First-principles data

AlNiNb6 (space group Pm-3) by DFT (r2SCAN) -> volume of the unit cell 134.8 Å³, number of atoms in the cell 8
AlTaCu2 (space group P3m1) by DFT (r2SCAN) -> volume of the unit cell (12 atoms) 164.6 Å³, volume per atom 13.72 Å³
monoclinic zirconium(IV) oxide by DFT (r2SCAN) -> volume of the unit cell 141.7 Å³, number of atoms in the cell 12
C3H3IN2O3 (space group P21/m) by r²SCAN+D3(BJ) -> volume of the unit cell 310.3 Å³, number of formula units Z 2, volume per atom 12.93 Å³